First-principles data

Task: estimate the MPB, on r²SCAN with the gap of HSE06 result for BaNb$_2$O$_6$ (barium metaniobate) in Pbam.
Answer: minimum waveguide pitch (two guides, λ = 450 nm) 616 nm